Computed values

YPtAl4Ge2 (R-3m)
functional: r²SCAN
n(Ge 4s) per atom summed over filled states: 1.3
normalized first moment of the occupied Ge 4s projected density of states about EF: -9.06 eV
n(Ge 4p) per atom summed over filled states: 3.2
normalized first moment of the occupied Ge 4p projected density of states about EF: -3.01 eV

Ni9SnGe2 (P4/mmm)
functional: r²SCAN
n(Ni 3d) per atom summed over filled states: 8.9
normalized first moment of the occupied Ni 3d projected density of states about EF: -1.94 eV
n(Sn 5s) per atom summed over filled states: 1.5
normalized first moment of the occupied Sn 5s projected density of states about EF: -8.66 eV
n(Sn 5p) per atom summed over filled states: 2.9
normalized first moment of the occupied Sn 5p projected density of states about EF: -4.72 eV

TaVB₂ (Amm2, orthorhombic)
functional: r²SCAN
n(Ta 5d) per atom summed over filled states: 4.0
normalized first moment of the occupied Ta 5d projected density of states about EF: -3.50 eV
n(V 3d) per atom summed over filled states: 3.9
normalized first moment of the occupied V 3d projected density of states about EF: -2.43 eV
n(B 2p) per atom summed over filled states: 2.6
normalized first moment of the occupied B 2p projected density of states about EF: -4.75 eV

C₈H₈N₂O₄S₂ (P2₁/c, monoclinic)
functional: r2SCAN+rVV10
n(N 2p) per atom summed over filled states: 3.1
centre of gravity of the occupied N 2p states with respect to the top of the valence band: -6.06 eV
n(S 3p) per atom summed over filled states: 4.3
centre of gravity of the occupied S 3p states with respect to the top of the valence band: -1.29 eV

RhSi3P2 (P1)
functional: r²SCAN
n(Rh 4d) per atom summed over filled states: 8.3
centre of gravity of the occupied Rh 4d states with respect to the top of the valence band: -3.09 eV
n(Si 3p) per atom summed over filled states: 2.6
centre of gravity of the occupied Si 3p states with respect to the top of the valence band: -3.94 eV
n(P 3p) per atom summed over filled states: 3.6
centre of gravity of the occupied P 3p states with respect to the top of the valence band: -3.91 eV

Pr₂Zn₃Ge₆ (Cmcm, orthorhombic)
functional: r²SCAN
n(Pr 5d) per atom summed over filled states: 2.4
normalized first moment of the occupied Pr 5d projected density of states about EF: -3.06 eV
n(Zn 3d) per atom summed over filled states: 9.9
normalized first moment of the occupied Zn 3d projected density of states about EF: -7.99 eV
n(Ge 4s) per atom summed over filled states: 1.4
normalized first moment of the occupied Ge 4s projected density of states about EF: -8.88 eV

Ba₂P (Pnnm, orthorhombic)
functional: r2SCAN+rVV10
n(Ba 5p) per atom summed over filled states: 6.0
normalized first moment of the occupied Ba 5p projected density of states about EF: -14.01 eV
n(P 3p) per atom summed over filled states: 5.0
normalized first moment of the occupied P 3p projected density of states about EF: -1.64 eV

TlFeF3 (Cmmm)
functional: r2SCAN+U
n(F 2p) per atom summed over filled states: 5.7
centre of gravity of the occupied F 2p states with respect to the top of the valence band: -4.98 eV

Ac₂MgGeO₆ (P4/mmm, tetragonal)
functional: r²SCAN
n(Ac 6d) per atom summed over filled states: 1.1
centre of gravity of the occupied Ac 6d states with respect to the top of the valence band: -2.49 eV
n(Ac 5f) per atom summed over filled states: 0.4
centre of gravity of the occupied Ac 5f states with respect to the top of the valence band: -2.13 eV
n(Ge 4s) per atom summed over filled states: 0.5
centre of gravity of the occupied Ge 4s states with respect to the top of the valence band: -7.54 eV

MgRh2Sn2 (P4/mbm)
functional: r²SCAN
n(Rh 4d) per atom summed over filled states: 8.6
normalized first moment of the occupied Rh 4d projected density of states about EF: -2.78 eV
n(Sn 5s) per atom summed over filled states: 1.4
normalized first moment of the occupied Sn 5s projected density of states about EF: -8.51 eV
n(Sn 5p) per atom summed over filled states: 2.8
normalized first moment of the occupied Sn 5p projected density of states about EF: -3.95 eV

K2TlPuBr6 (P21/c)
functional: r2SCAN+U
n(Pu 5f) per atom summed over filled states: 5.3
centre of gravity of the occupied Pu 5f states with respect to the top of the valence band: -0.58 eV
n(Br 4p) per atom summed over filled states: 5.5
centre of gravity of the occupied Br 4p states with respect to the top of the valence band: -1.97 eV

Y2ZnSb (Amm2)
functional: r2SCAN+rVV10
n(Sb 5p) per atom summed over filled states: 3.9
normalized first moment of the occupied Sb 5p projected density of states about EF: -3.19 eV

LaIrSn₂ (Cmcm, orthorhombic)
functional: r²SCAN
n(Sn 5s) per atom summed over filled states: 1.3
normalized first moment of the occupied Sn 5s projected density of states about EF: -7.87 eV
n(Sn 5p) per atom summed over filled states: 2.7
normalized first moment of the occupied Sn 5p projected density of states about EF: -3.06 eV

In₈GaSn₅ (I4̄, tetragonal)
functional: r²SCAN
n(In 5s) per atom summed over filled states: 1.3
normalized first moment of the occupied In 5s projected density of states about EF: -4.78 eV
n(In 5p) per atom summed over filled states: 1.7
normalized first moment of the occupied In 5p projected density of states about EF: -3.71 eV
n(Ga 4s) per atom summed over filled states: 1.3
normalized first moment of the occupied Ga 4s projected density of states about EF: -5.58 eV

Zr₄ZnGa₃ (Pmm2, orthorhombic)
functional: r²SCAN
n(Zr 4d) per atom summed over filled states: 3.0
normalized first moment of the occupied Zr 4d projected density of states about EF: -1.40 eV
n(Zn 3d) per atom summed over filled states: 9.9
normalized first moment of the occupied Zn 3d projected density of states about EF: -7.06 eV
n(Ga 4s) per atom summed over filled states: 1.1
normalized first moment of the occupied Ga 4s projected density of states about EF: -6.53 eV

BaMgPtGe₂ (I4̄m2, tetragonal)
functional: r²SCAN
n(Ge 4p) per atom summed over filled states: 3.5
normalized first moment of the occupied Ge 4p projected density of states about EF: -2.43 eV